Computed values

Formula  Symmetry  Functional  Interband ε_2 at 3 eV  Interband ε_2 at 5 eV
FeMoNiPt  I-4m2  r2SCAN meta-GGA  29  7.5
Hf4PRh12  Im-3m  r2SCAN meta-GGA  25  9.2